DFT results

| Formula | Symmetry | Theory | Energy above hull [meV/atom] | Cohesive energy [eV/atom] | States at Fermi level [per eV per atom] | Unenhanced Sommerfeld coefficient [mJ/(mol K²)] | Density [g/cm³] | Formation energy with spin-orbit coupling [eV/atom] |
|---|---|---|---|---|---|---|---|---|
| NiCuAuZn | F-43m | r2SCAN | 85 | 3.43 | 0.41 | 3.88 | 12.1 | -0.084 |
| La2SnAs4 | P-4m2 | r²SCAN+rVV10 | 121 | 4.42 | 0.25 | 4.13 | 6.34 | -0.967 |